crystal  space group  case  method  remark  result
NaLiGeTeO$_6$  R3, rhombohedral  -  evGW0@r²SCAN  -  theoretical VBM–CBM gap 6.59 eV
La$_2$InCuSi$_2$ (lanthanum indium copper silicide)  P$\bar{6}$m2, hexagonal  -  vdW-DF-cx  -  formation energy -0.52 eV atom⁻¹
HfNbS4  C2/m  -  r²SCAN+rVV10  -  Hf 5d orbital occupancy per atom 2.7; Nb 4d orbital occupancy per atom 3.9; S 3p orbital occupancy per atom 4.5; mean energy of the filled sulfur 3p states measured from the Fermi level -3.64 eV
intermetallic La$_2$YMg$_6$  P6/mmm, hexagonal  -  r²SCAN  metallic, and in good metals electrons carry most of the heat  K/G 1.49; v$_l$ 4.49 km s⁻¹; shear sound velocity 2.67 km s⁻¹; average elastic wave velocity v$_m$ 2.96 km s⁻¹; Debye temperature (Θ$_D$) 291 K; minimal lattice thermal conductivity (k$_{min}$) 0.60 W/m·K
Sm$_3$MgAlS$_7$ (samarium magnesium aluminum sulfide)  P6$_3$, hexagonal  -  r²SCAN  4f levels left out  theoretical VBM–CBM gap 2.91 eV
La2PdZnAs2O2  P-4m2  +2.4% biaxial strain in the (110) plane  PBEsol  -  volume 18.6 Å^3/atom
PmSeCl  P2$_1$/m, monoclinic  -  r²SCAN+rVV10  -  effective hole mass parallel to a 0.23 m_e; m$_h$* along b 0.62 m_e
gamma′-trinickel aluminide  Pm$\bar{3}$m, cubic  -  MACE-MPA-0 (machine-learned potential)  -  volume 11.3 Å^3/atom
Ag$_5$O$_2$(PO$_4$)$_2$  P$\bar{1}$, triclinic  -  r²SCAN  -  Ag 4d orbital occupancy per atom 9.4; centroid of the occupied Ag 4d PDOS (E$_{VBM}$ = 0) -3.33 eV; P 3p orbital occupancy per atom 1.1; centroid of the occupied P 3p PDOS (E$_{VBM}$ = 0) -6.16 eV; O 2p orbital occupancy per atom 5.0; centroid of the occupied O 2p PDOS (E$_{VBM}$ = 0) -3.99 eV
Ac$_2$PdSiO$_6$  P2$_1$/c, monoclinic  -  r²SCAN  -  formation energy -2.93 eV atom⁻¹
ordered Sn$_{0.5}$Si$_{0.5}$Te  Cm, monoclinic  -  HSE06 with spin-orbit coupling  -  theoretical VBM–CBM gap 0.28 eV
Ba$_8$As$_4$Br$_3$Cl  R$\bar{3}$m, rhombohedral  -  r²SCAN+rVV10  -  volume 37.6 Å^3/atom
FeGeO  Amm2, orthorhombic  -  HSE06  -  theoretical VBM–CBM gap 0.00 eV
LiZnAlTeO6  Pna21  -  r²SCAN  -  volume 10.2 Å^3/atom
BaCu$_2$Se$_2$ (barium copper selenide)  Pnma, orthorhombic  -  r²SCAN, harmonic  -  highest lattice vibrational frequency from the r2SCAN meta-GGA 197 cm-1; minimum phonon frequency at zone-boundary points that double the primitive cell (r2SCAN, imaginary shown as negative) 30.7 cm-1; upper-to-lower edge frequency ratio of the lowest phonon band gap (r2SCAN, 1 if no gap) 1
CaZn$_2$WN$_4$ (calcium zinc tungsten nitride)  Pmn2$_1$, orthorhombic  -  r²SCAN  -  volume 13.5 Å^3/atom